DFT results

When tetragonal FeRuCuAl$_{3}$ [#139] is calculated with BEEF-vdW, the volume of the conventional unit cell is 312.7 Å³ and the number of formula units Z is 4.
When orthorhombic TaOs$_{8}$C [#63] is calculated with r2SCAN, the volume of the conventional unit cell is 548.4 Å³, the number of formula units Z is 4 and the volume per atom is 13.71 Å³.
When Ca4Ge3Si [Pm] is calculated with r2SCAN, the volume of the conventional unit cell is 194.8 Å³ and the number of formula units Z is 1.
We ran r2SCAN on hexagonal Zn$_{3}$Ga$_{7}$Ge$_{3}$N$_{13}$ [#173] and found that its volume of the conventional unit cell is 593.3 Å³ and its number of atoms in the cell is 52.
When tetragonal Ta$_{2}$WZn [#123] is calculated with r2SCAN, the volume of the conventional unit cell is 65.52 Å³, the number of atoms in the cell is 4 and the volume per atom is 16.38 Å³.
When orthorhombic RbCa$_{23}$Zr$_{3}$TaO$_{32}$ [#38] is calculated with r2SCAN, the volume of the conventional unit cell (Z = 2) is 1763 Å³.
We ran r2SCAN on orthorhombic AgTaS$_{3}$ [#63] and found that its volume of the conventional unit cell (Z = 4) is 372.6 Å³.
We ran r2SCAN on tetragonal V$_{4}$Cr$_{3}$Pt [#123] and found that its volume of the conventional unit cell is 105.8 Å³ and its number of atoms in the cell is 8.
When orthorhombic LaHfN$_{3}$ [#59] is calculated with HSE06, the volume of the conventional unit cell is 144.9 Å³ and the number of formula units Z is 2.
We ran PBE on FeZr2O5 [Cmcm] and found that its volume of the conventional unit cell is 444.2 Å³ and its number of formula units Z is 4.
When ZnCrO4 [I-4] is calculated with r²SCAN+rVV10, the volume of the conventional unit cell (12 atoms) is 193.8 Å³.
When rhombohedral CeYSeS [#160] is calculated with r2SCAN, the volume of the conventional unit cell (hexagonal axes) is 289.8 Å³ and the number of atoms in the cell is 12.
When cubic SiN$_{2}$ [#205] is calculated with PET-OMat-S (machine-learned potential), the volume of the conventional unit cell is 89.86 Å³ and the number of formula units Z is 4.
We ran r²SCAN+rVV10 on rhombohedral MgIn$_{4}$GeSe$_{8}$ [#160] and found that its volume of the conventional unit cell (hexagonal axes) is 1092 Å³ and its number of formula units Z is 3.
When trigonal W$_{2}$SeTe$_{3}$ [#156] is calculated with LDA, the volume of the conventional unit cell is 137.1 Å³ and the number of formula units Z is 1.
When hexagonal BaMnO$_{3}$ [#186] is calculated with PBE+U, the volume of the conventional unit cell (10 atoms) is 143.3 Å³.
We ran r2SCAN on hexagonal SmPdP [#194] and found that its volume of the conventional unit cell (Z = 2) is 121.7 Å³.
We ran PET-MAD-S 1.6 (machine-learned potential) on orthorhombic HfTiSi$_{4}$ [#38] and found that its volume of the conventional unit cell is 181.4 Å³ and its number of formula units Z is 2.
We ran r2SCAN on Sc4MgCo [F-43m] and found that its volume of the conventional unit cell is 2045 Å³ and its number of atoms in the cell is 96.
We ran r2SCAN on rhombohedral La$_{6}$CoIrPt$_{2}$ [#146] and found that its volume of the conventional unit cell (hexagonal axes, Z = 3) is 915.0 Å³.
When triclinic La$_{2}$NiInO$_{6}$ [#2] is calculated with r²SCAN+U, the volume of the conventional unit cell (40 atoms) is 512.8 Å³.
When monoclinic Co$_{3}$(C$_{2}$O$_{4}$)(SeO$_{3}$)$_{2}$ [#12] is calculated with r²SCAN+rVV10, the volume of the conventional unit cell (Z = 2) is 403.2 Å³.
When tetragonal La$_{2}$MnCuN [#123] is calculated with r2SCAN, the volume of the conventional unit cell is 103.5 Å³, the number of atoms in the cell is 5 and the volume per atom is 20.70 Å³.
When trigonal NaLi$_{2}$AcP$_{2}$ [#164] is calculated with LDA, the volume of the conventional unit cell (Z = 1) is 115.0 Å³.